Calculated properties

We ran DFT (r2SCAN) on Hf2Zr2O in Cmce and found that its net magnetic moment is 0.00 μB per formula unit.
We ran r²SCAN+rVV10 on ZnCrO4 in Cmcm and found that its net magnetic moment is 0.00 μB per formula unit.
We ran hybrid DFT (HSE06) on Pb7Ti8GeO32 in Fmm2 and found that its net magnetic moment is 0.00 μB per formula unit.
When Nb4WSi3 in I4/mcm is calculated with DFT (r2SCAN), the net magnetic moment is 0.00 μB per formula unit.
We ran DFT (r2SCAN) on ZrNbRe2 in Fm-3m and found that its net magnetic moment is 0.00 μB per formula unit.
When Hf3ZrN4 in Pm-3m is calculated with DFT (r2SCAN), the net magnetic moment is 0.00 μB per formula unit.
We ran hybrid DFT (HSE06) on MnPd2O6 in P-31m and found that its net magnetic moment is 3.00 μB per formula unit.
When Rb3As in P63/m is calculated with DFT (r2SCAN), the net magnetic moment is 0.00 μB per formula unit.
When VNi2Ir in I-4m2 is calculated with DFT (r2SCAN), the net magnetic moment is 0.00 μB per formula unit.
When Pd4NiPt in P1 is calculated with EV93 (remark: another spin order may be lower), the net magnetic moment is 2.62 μB per formula unit.
We ran DFT (r2SCAN) on Ni2IrGa3 in P-3m1 and found that its net magnetic moment is 0.00 μB per formula unit.
We ran DFT (PBEsol) on Ti3Rh6FeCo2 in C2/m (remark: not the ground state) and found that its net magnetic moment is 2.55 μB per formula unit.